Computed values

crystal, symmetry, method, result
Ta7Cr, Cmmm, DFT (r2SCAN), volume of the unit cell (16 atoms) 276.2 Å³; volume per atom 17.26 Å³
CsBi3Se5, Pnma, r²SCANh, volume of the unit cell 1194 Å³; number of formula units Z 4; volume per atom 33.18 Å³
monoclinic BiPt2KFr3Sb3, #6, r²SCAN+rVV10, volume of the unit cell (Z = 1) 385.6 Å³
NiPt7GeSi7, Pm, DFT (PBE), volume of the unit cell 243.1 Å³; number of atoms in the cell 16; volume per atom 15.20 Å³
GeSiC2, P-6m2, DFT-LDA, volume of the unit cell (4 atoms) 57.62 Å³
tetragonal CsO2, -, DFT (r2SCAN), volume of the unit cell 138.2 Å³; number of atoms in the cell 6
orthorhombic Zr2N2O, #62, PET-MAD-S 1.6 (machine-learned potential), volume of the unit cell 225.0 Å³; number of atoms in the cell 20
cubic PdTe2, #205, DFT (PBEsol), volume of the unit cell (12 atoms) 284.0 Å³; volume per atom 23.67 Å³
SiC, R3m, MEAM (force field), "volume of the unit cell (hexagonal axes, Z = 12) 237.1 Å³; volume per atom 9.881 Å³"
cubic InN, #216, rev-vdW-DF2, volume of the unit cell (Z = 4) 126.8 Å³; volume per atom 15.85 Å³
tetragonal Sc4Ca2As3O2, #139, DFT (r2SCAN), volume of the unit cell 413.2 Å³; number of atoms in the cell 22; volume per atom 18.78 Å³
monoclinic YRbP4O12, #14, DFT (r2SCAN), volume of the unit cell 963.4 Å³; number of formula units Z 4
NaSr2Nb3O10, P4/mmm, SevenNet-l3i5 (machine-learned potential), volume of the unit cell 242.2 Å³; number of formula units Z 1
cubic MgCaSi, #216, DFT (PBEsol), volume of the unit cell 297.9 Å³; number of atoms in the cell 12; volume per atom 24.82 Å³
HgTe, P6422, MACE-MPA-0 (machine-learned potential), volume of the unit cell (6 atoms) 193.4 Å³
hexagonal Lu5Si3, #193, r²SCANh, volume of the unit cell 357.8 Å³; number of atoms in the cell 16
simple cubic As, -, DFT-LDA, volume of the unit cell (1 atom) 19.19 Å³
B2 HgMn, -, DFT (PBE), volume of the unit cell 36.23 Å³; number of atoms in the cell 2
rhombohedral Sr2NH, #166, DFT (r2SCAN), "volume of the unit cell (hexagonal axes, 12 atoms) 237.5 Å³; volume per atom 19.79 Å³"
hexagonal Ga12Pt7Ba2, #174, DFT (r2SCAN), volume of the unit cell (Z = 1) 379.3 Å³
hexagonal Tl3Y5, #193, r²SCAN+rVV10, volume of the unit cell 462.1 Å³; number of formula units Z 2
SnSiO4, P2, rigid-ion Morse (force field), volume of the unit cell 265.6 Å³; number of formula units Z 3
rhombohedral GaNi2La, #166, DFT (r2SCAN), volume of the unit cell (hexagonal axes) 218.5 Å³; number of atoms in the cell 12; volume per atom 18.21 Å³
Sc4AsS4, C2/m, DFT (PBEsol), volume of the unit cell 353.6 Å³; number of formula units Z 2
BaMg2P2, P-3m1, hybrid DFT (HSE06), volume of the unit cell 125.0 Å³; number of atoms in the cell 5; volume per atom 25.00 Å³
tetragonal Al2Rh3Nb, #123, DFT (PBEsol), volume of the unit cell (Z = 1) 83.19 Å³
monoclinic LuHOS, #11, hybrid DFT (HSE06), volume of the unit cell 118.4 Å³; number of formula units Z 2
orthorhombic Al4AgNiMn2, #47, DFT (PBE), volume of the unit cell 109.3 Å³; number of atoms in the cell 8; volume per atom 13.66 Å³
Ba2MgSnS5, Cmc21, r²SCAN+rVV10, volume of the unit cell 932.8 Å³; number of atoms in the cell 36
hexagonal CoMoB, #189, DFT (PBEsol), volume of the unit cell (9 atoms) 90.33 Å³
trigonal Hg2CdS3, #156, DFT (PBEsol), volume of the unit cell (6 atoms) 150.8 Å³
monoclinic Au4CdMg3Ba3, #8, PET-MAD-S 1.6 (machine-learned potential), volume of the unit cell (22 atoms) 592.1 Å³